According to r²SCAN, Ag23PbTcSb7O32 (space group C2, #5) (remark: the magnetic order is undecided) has a magnetic moment per formula unit of 2.99 μB.

At the r²SCAN level, tetragonal zircon bismuth vanadate (space group I41/amd, #141) shows a magnetic moment per formula unit of 0.00 μB.

At the HSE level, MgV2Rh3 (space group P4/mmm, #123) (remark: other calculations of this phase find no net moment) shows a magnetic moment per formula unit of 2.84 μB.

According to GGA-PBEsol, Li2NiCl4 (space group Cmmm, #65) (remark: other calculations of this phase find no net moment) has a magnetic moment per formula unit of 2.00 μB.

At the r²SCAN level, CaSi2B2O8 (space group P-3, #147) shows a magnetic moment per formula unit of 0.00 μB.

At the LDA level, ZnCdNi4O8 (space group F-43m, #216) (remark: another spin order may be lower) shows a magnetic moment per formula unit of 3.65 μB.

At the r2SCAN+rVV10 level, SnAsSe (space group C2/m, #12) shows a magnetic moment per formula unit of 0.00 μB.

According to r²SCAN, Na3BiO4 (space group P2/c, #13) has a magnetic moment per formula unit of 0.00 μB.

At the r2SCANh level, Mg31Ti8SnN32 (space group P1, #1) shows a magnetic moment per formula unit of 0.00 μB.

According to optPBE-vdW, FeO2Br (space group C2/m, #12) has a magnetic moment per formula unit of 0.00 μB.

At the r²SCAN level, Ca5YGe3 (space group Cccm, #66) shows a magnetic moment per formula unit of 0.00 μB.

According to r²SCAN, Ti6O (space group P-31c, #163) has a magnetic moment per formula unit of 0.00 μB.